When monoclinic V₂O₃ (start: r²SCAN+U) is calculated with spin-polarised G0W0 from r2SCAN+U (with PBEsol+U's spin-orbit coupling added), the G0W0(r2SCAN+U) quasiparticle gap including SOC is 1.14 eV, the conduction-band-edge exchange splitting ΔEex (G₀W₀/r²SCAN+U, with SOC) is 0.00 eV and the separation between the conduction band edge and the lowest unoccupied d state (G0W0+SOC, r2SCAN+U starting point) is 0.00 eV.